Tl2CdO2 [P-3m1] was studied in DFT-r2SCAN, where its density equals 9.62 g/cm³, its energy above competing phases equals 9 meV/atom and its cohesive energy equals 3.08 eV/atom. NaCl-type tin monophosphide was studied in DFT-r2SCAN, where its density equals 5.81 g/cm³, its energy above competing phases equals 56 meV/atom, its cohesive energy equals 3.32 eV/atom and its states at Fermi level equals 0.30 per eV per atom. Experimentally, it has a density of 5.86 g/cm³ (NaCl type, high-pressure phase quenched to ambient, powder X-ray diffraction). Within DFT-r2SCAN, orthorhombic CaVO3 is found to have a density of 4.33 g/cm³, an energy above competing phases of -14 meV/atom, a cohesive energy of 6.08 eV/atom and a states at Fermi level of 0.31 per eV per atom. Measurements on it find a density of 4.291 g/cm³ (perovskite type, X-ray cell volume). Within r2SCAN+rVV10, a-Hf14.2Al13.8Zr11.4O37.5N23 (remark: a learned potential made the glass) is found to have a density of 6.59 g/cm³. YNbN2 [R-3m] was studied in DFT-r2SCAN, where its density equals 7.10 g/cm³, its energy above competing phases equals 89 meV/atom, its cohesive energy equals 6.59 eV/atom and its states at Fermi level equals 0.37 per eV per atom. Cd3Zn13O2S14 [P-4m2] was studied in DFT-r2SCAN, where its density equals 4.45 g/cm³, its energy above competing phases equals 46 meV/atom and its cohesive energy equals 3.15 eV/atom. WCo2B4 [Immm] was studied in DFT-r2SCAN, where its density equals 10.07 g/cm³, its energy above competing phases equals 37 meV/atom, its cohesive energy equals 6.29 eV/atom and its states at Fermi level equals 0.22 per eV per atom. Within DFT-r2SCAN, two-layer pseudowollastonite (calcium metasilicate) is found to have a density of 2.93 g/cm³, an energy above competing phases of 17 meV/atom and a cohesive energy of 6.30 eV/atom. In experiments on it, the density is 2.9 g/cm³ (pseudowollastonite). amorphous arsenic-phosphorus-tellurium-sulfur (5 at.% As, 10 at.% P, 50 at.% Te and 35 at.% S) was studied in r2SCAN+rVV10 (remark: a learned potential made the glass), where its density equals 4.37 g/cm³. BaGa4O7 [C2/c] was studied in DFT-r2SCAN, where its density equals 4.87 g/cm³, its energy above competing phases equals 23 meV/atom and its cohesive energy equals 5.07 eV/atom. Ag2SnSTeSe [Cc] was studied in DFT-r2SCAN, where its density equals 5.596 g/cm³, its mean distance to the nearest neighbour equals 2.562 Å, its lattice constant a equals 13.09 Å, its lattice constant b equals 7.444 Å, its lattice constant c equals 6.984 Å and its β of the conventional cell equals 90.36 °. Within DFT-r2SCAN, NiIrSn [P63/mmc] is found to have a density of 13.94 g/cm³, an energy above competing phases of 99 meV/atom, a cohesive energy of 5.10 eV/atom and a states at Fermi level of 0.69 per eV per atom.